Crystal	Symmetry	Theory	Result
hexagonal Pd$_{2}$CuSn	P$\bar{6}$m2	LAK	conventional cell volume 78.16 Å³; number of atoms in the cell 4; volume per atom 19.54 Å³
MoSiC2	P3m1	r²SCAN	volume of the unit cell (Z = 2) 92.33 Å³
cubic ScRhNiCu	F$\bar{4}$3m	r²SCAN	unit cell volume (Z = 4) 220.2 Å³
monoclinic BiInS$_{3}$	Cm	PBE+D3(BJ)	unit cell volume 472.0 Å³; number of atoms in the cell 20; volume per atom 23.60 Å³
Cs3Sc2PuS6	C2/m	r2SCAN+rVV10	unit cell volume (24 atoms) 648.7 Å³
Y(AsF6)(BF4)2	P21/m	r²SCAN	unit-cell volume (Z = 2) 430.2 Å³
monoclinic Al$_{4}$B$_{4}$N$_{7}$As	Pm	r2SCAN+rVV10	volume of the unit cell (Z = 1) 195.8 Å³
rhombohedral Bi$_{2}$Se$_{3}$	R$\bar{3}$c	PBEsol+D3	conventional cell volume (hexagonal axes) 907.5 Å³; number of atoms in the cell 30; volume per atom 30.25 Å³
Tb$_{3}$Fe$_{5}$O$_{12}$ garnet	-	PBEsol	conventional cell volume (160 atoms) 1846 Å³
tetragonal Ti$_{4}$NbCu$_{3}$	P4/mmm	r²SCAN	unit cell volume 121.8 Å³; number of formula units Z 1; volume per atom 15.23 Å³
tetragonal NdAlGe	I4$_{1}$md	r2SCAN+D3	unit cell volume 262.8 Å³; number of formula units Z 4
tetragonal SrCu$_{2}$Si$_{2}$	I4/mmm	PBEsol	cell volume V 168.2 Å³; number of formula units Z 2